Hf(CN2)2 in Pn-3m was studied in PBE, where its density equals 2.05 g/cm3, its E_compound − E_competing phases equals 118 meV/atom and its E_coh equals 6.59 eV/atom. Within MACE-MPA-0 (machine-learned potential), AuCu3Sn4 in P-3m1 is found to have an elastic modulus C44 of 28.86 GPa.